Formula	Symmetry	Case	Method	Remark	Result
tetragonal Cu5PtPd2	I4/mmm	-	r2SCAN	-	mean atoms-in-molecules (AIM) basin volume for Pd 15.3 Å³; mean atoms-in-molecules (AIM) basin volume for Pt 17.6 Å³; mean atoms-in-molecules (AIM) basin volume for Cu 11.0 Å³
CaNi5AlGa	Cmcm	-	PET-OMat-S (machine-learned potential)	-	formation energy per atom -0.23 eV per atom
trigonal CoZnMgF6	P-31c	-	r2SCAN+U	-	Curie point temperature 0.29 K; mean-field estimate of the ordering temperature 0.36 K; paramagnetic Curie temperature θp 0.36 K; spin-wave bandwidth 0.084 meV; spin-wave stiffness coefficient 0.29 meV Å²; magnetic exchange stiffness (Aex) 0.00 pJ/m
orthorhombic Bi3CsSe5	Pnma	-	PBE0	-	formation energy per atom -0.62 eV per atom
orthorhombic CuRbO2	Cmcm	(100) slab, outermost layer CuRbO2, subsurface CuRbO2, from the bulk band edges	r2SCAN	-	CBM depth below vacuum 2.86 eV
La3CuGa3Ge2	P-62m	-	r2SCAN	-	L* 82; a* -1; color parameter b* 5; CIELAB chroma C* 5
Ba2MnTiO6	R-3m	-	r2SCAN+U	-	ΔE to next VB (same spin) 0.08 eV
tetragonal ZnCoHf2	P4/mmm	-	r2SCAN	-	total magnetic moment per atom 0.00 μ_B/atom
triclinic V9Sb7O32	P-1	-	r2SCAN+U	-	E_hull 4 meV per atom; ρ_calc 5.80 g/cc; formation energy E_f calculated with spin–orbit coupling (SOC) -2.130 eV per atom
monoclinic AlAsBr6	C2/m	-	r2SCAN+rVV10	-	effective mass of electrons 1.80 m0
orthorhombic In2Au6La	Immm	-	r2SCAN	-	electronic DOS at the Fermi energy 0.33 per eV per atom
trigonal GaCsPH	P3m1	-	LDA	-	reciprocal of the direction-averaged inverse hole effective mass 0.456 m0
LaTiAu2Zn	I-4m2	-	OFR2	-	mean density of states in a window of roughly ±0.2 eV centred on EF 0.962 states/eV per atom
RbYPuCl6	P-31c	-	r2SCAN+rVV10	-	ΔE to next VB (same spin) 0.00 eV
Pt5Cu4Al	P4/mmm	-	r2SCAN	-	intraband plasma frequency 4.43 eV; √⟨v_F²⟩ 4.76 ×10⁵ m/s; bulk resistivity × electron mean free path 14.0 ×10⁻¹⁶ Ω m²; ωp,min 4.11 eV; maximum plasma energy ħω_p 4.58 eV; figure of merit ρλ along the optimal transport axis 12.5 ×10⁻¹⁶ Ω m²
HgIn2Te2	P21/m	-	r2SCAN+rVV10	-	(ρλ)_max (worst transport axis) 27.9 ×10⁻¹⁶ Ω m²
monoclinic Pu2NpRb2S6	C2/m	-	r2SCAN+rVV10	-	EFG tensor eigenvalue Vzz for Rb -4.92 ×10²¹ V/m²; (Vxx − Vyy)/Vzz at the Rb site 0.10; absolute value of eQV_zz/h at the rubidium nucleus 15.9 MHz; maximum rubidium nuclear quadrupole resonance (NQR) frequency 7.95 MHz
Mg2Ni3Si5	Cmc21	-	r2SCAN	-	real dielectric function ε1(633 nm) 3.0; dielectric loss factor ε″ at 633 nm wavelength 21
tetragonal AlGa2La2	P4/mbm	-	r2SCAN	-	L* 81; a* 0.00; color parameter b* 3; CIELAB chroma C* 3
Si-I	-	pair made of the F interstitial and substitutional Bi	HSE06	-	metastable charge-state transition level (+/2+) referenced to the VBM 0.79 eV; metastable charge-state transition level (+/2+) under the CBM 0.35 eV
zinc-blende GaSb	-	Fe interstitial	r2SCAN+rVV10 with HSE06 band edges	further charges may be stable	zero-phonon line for hole capture in charge state 0 0.63 eV; lattice relaxation energy for hole capture by the 0 charge state 0.13 eV; avg. phonon energy (h⁺ capture at q = 0) 20 meV; lower limit of the Huang-Rhys parameter for hole capture at q = 0 6.5; classical hole capture barrier from the configuration coordinate diagram (initial charge 0) 0.50 eV; photoluminescence peak energy for radiative recombination of a valence-band hole with the defect in charge state 0 0.51 eV
hexagonal Rh	P63/mmc	+1% equibiaxial strain in (0001)	r2SCAN+SOC	-	mean density of states in a window of roughly ±0.2 eV centred on EF 1.476 states/eV per atom; average Fermi velocity 4.046 10⁵ m/s; E_strain 4.827 meV per atom; mean in-plane stress σ∥ (positive = tensile) 5.303 GPa
monoclinic Sc7YSr4O16	Pm	P = 8 GPa	PBEsol	-	lowest zone-centre optic mode frequency (negative when imaginary) 98.54 1/cm; mean high-frequency relative permittivity 4.581; polarization-averaged long-wavelength refractive index 2.140
orthorhombic La3CmO7	Cmcm	-	HSE06	-	calculated band-gap energy 1.16 eV
monoclinic SrBa2Sb2	P21/c	(010) slab, outermost layer Ba, subsurface Ba and Sr, from the bulk band edges	HSE06	-	CBM depth below vacuum 1.14 eV
orthorhombic Nb8Ge	Fmmm	-	r2SCAN+DMFT at 600 K with a fixed double counting	-	magnetic-ion share of the DMFT DOS at the gap edge where that share is smaller (0 if gapless or if a wide band sets the gap) 0.00 %
monoclinic InPd3Si4	P21/m	-	r2SCAN	-	total magnetic moment per atom 0.00 μ_B/atom
monoclinic Ta2Sm2O7Cl2	C2/m	(010) slab, outermost layer Ta2Sm2O7Cl2, subsurface Ta2Sm2O7Cl2, from the bulk band edges	r2SCAN	4f levels left out	CBM depth below vacuum 3.05 eV
tetragonal IrMoTa2	P42/mmc	-	r2SCAN	-	bulk elastic modulus 269 GPa
orthorhombic Fe2B7	Pbam	(100) slab, outermost layer Fe, subsurface 3 B	r2SCAN	-	Δz of surface Fe (positive away from the slab center) -0.27 Å
rhombohedral CaRb4Br6	R-3c	electron transport	r2SCAN + SOC	-	maximum S²σ/τ at room temperature 2.5 ×10¹⁰ W/(m K² s); maximum S²σ/τ at 600 K 6.9 ×10¹⁰ W/(m K² s); maximum S²σ/τ at 900 K 12 ×10¹⁰ W/(m K² s)
tetragonal PuYO4	P4/mmm	-	r2SCAN+U	-	saturation magnetisation μ_0M_s 0.47 T